Task: estimate the r²SCAN result for Ho3CuSiSe7 in P63.
Answer: formation energy -1.52 eV per atom

Task: estimate the PET-OMat-S (machine-learned potential) result for WMnSe<sub>4</sub> in P2/c.
Answer: formation energy -0.27 eV per atom

Q: What does GGA-PBEsol give for SnMg<sub>4</sub>Sr<sub>4</sub>Sb<sub>3</sub> in Pm?
A: The formation energy is -0.68 eV per atom.

Task: estimate the r²SCAN+rVV10 result for TiY<sub>2</sub>Se<sub>5</sub> in Pnma (ISPIN = 1).
Answer: formation energy -1.81 eV per atom

Q: What does r²SCAN give for SrAl<sub>2</sub>P<sub>4</sub>O<sub>14</sub> in P-1?
A: The formation energy is -2.83 eV per atom.

Q: What does r²SCAN give for Mo2NiPt in Pmm2?
A: The formation energy is -0.15 eV per atom.

Q: What does r²SCAN give for NbP<sub>4</sub> in C2/c?
A: The formation energy is -0.42 eV per atom.

Task: estimate the r²SCAN result for Pd<sub>2</sub>Ni<sub>2</sub>TiHf<sub>2</sub>As<sub>4</sub> in Pm.
Answer: formation energy -0.79 eV per atom